At the r²SCAN level, YPdGe2 (space group Cmcm, #63) shows a 4d-projected local density of states at the Fermi level per eV per yttrium atom of 0.40, a 4d-projected local density of states at the Fermi level per eV per palladium atom of 0.18, a 4s-projected local density of states at the Fermi level per eV per germanium atom of 0.048 and a 4p-projected local density of states at the Fermi level per eV per germanium atom of 0.22.